Within DFT (PBEsol), GaGe [No. 216] is found to have a density of states within about 0.2 eV of the Fermi level of 0.582 states/eV per atom, a mean Fermi velocity of 7.652 10⁵ m/s, an elastic constant C11 of 54.37 GPa, an elastic constant C12 of 58.40 GPa and an elastic constant C44 of -0.54 GPa.

a BaAu$_3$Cd$_2$(101) slab [No. 62] was studied in DFT (r2SCAN), where its surface energy equals 0.62 J/m².